First-principles data

Compound  Symmetry  Functional  Result
Be1 Cs2 O2  P21/c, #14  r²SCAN  conventional cell volume 444.4 Å³; number of atoms in the cell 20; volume per atom 22.22 Å³
F4 Pd1  Fdd2, #43  r²SCAN  volume of the unit cell 500.0 Å³; number of atoms in the cell 40
Ge3 Se5 Sn3 Te1  P4mm, #99  PET-OMAD-S (machine-learned potential)  cell volume 299.4 Å³; number of formula units Z 1
Cd1 S2 Zn1  P-4m2, #115  PET-MAD-S 1.6 (machine-learned potential)  cell volume V 89.18 Å³; number of formula units Z 1; volume per atom 22.30 Å³
Cu1 Li2 P1  P63/mmc, #194  r²SCAN  unit cell volume 107.0 Å³; number of atoms in the cell 8
Zn6SSe4Te  P3m1  PET-MAD-S 1.6 (machine-learned potential)  unit cell volume 277.8 Å³; number of atoms in the cell 12; volume per atom 23.15 Å³
Ca3 Hf1 Rh8  P3m1, #156  GGA-PBEsol  unit cell volume (Z = 1) 201.5 Å³; volume per atom 16.79 Å³
CoSn-type RhPb  -  GGA-PBE  unit-cell volume (Z = 3) 129.7 Å³
I2 Te1  P42/mnm, #136  rev-vdW-DF2  conventional cell volume (Z = 2) 283.0 Å³
Ge2 O3 Zn1  P4mm, #99  rev-vdW-DF2  unit-cell volume 179.4 Å³; number of atoms in the cell 12; volume per atom 14.95 Å³
Ca2 I1 O6 Tl1  R3, #146  AM05  unit-cell volume (hexagonal axes) 473.3 Å³; number of formula units Z 3; volume per atom 15.78 Å³
Ge2 Mg1 Ni1 O6  C2/c, #15  r²SCAN  unit cell volume 430.8 Å³; number of atoms in the cell 40; volume per atom 10.77 Å³